Ge1 V1 Zr1 (space group P4/nmm) by r2SCAN => unit cell volume 101.9 Å³, number of formula units Z 2, volume per atom 16.99 Å³
Cr2 Mg1 O8 Sr1 (space group I4̄m2) by PBEsol => unit cell volume 321.1 Å³, number of atoms in the cell 24